First-principles data

low cristobalite (silica) by r2SCAN -> unit-cell volume (12 atoms) 172.7 Å³, volume per atom 14.39 Å³
AlH₆KOs (space group P312) by r2SCAN -> unit-cell volume 103.4 Å³, number of atoms in the cell 9